First-principles data

| Crystal | Symmetry | System | Functional | Proportion of lattice thermal conductivity due to intermode tunnelling at 300 K (Boltzmann transport, ML interatomic potential, modified mass for one element) [%] | 4ph share of the total scattering rate of heat-carrying phonons at 300 K (phonon BTE with an ML potential, mass substitution on one element) [%] | Mean free path above which phonons carry half of the heat at 300 K (Boltzmann transport equation, machine-learned potential, altered mass for one element) [nm] | Lattice thermal conductivity along the a axis at 300 K from the Boltzmann transport equation using a machine learning interatomic potential, with the mass of one element altered [W/m-K] | MLIP-based phonon thermal conductivity in the b direction at 300 K from Boltzmann transport theory with one element's mass artificially altered [W/m-K] | c-axis κL at 300 K (MLIP, phonon BTE, one element's mass modified) [W/m-K] |
|---|---|---|---|---|---|---|---|---|---|
| GaAlN2 | Pna21 | temperature: 300, mass of: Al, mass: 65.4 | Boltzmann equation in PET-MAD, on a structure that the potential relaxed and DFT didn't, with Al's mass set to 65.4 | 0.18 | 4.2 | 363.4 | 177.29 | 171.68 | 180.49 |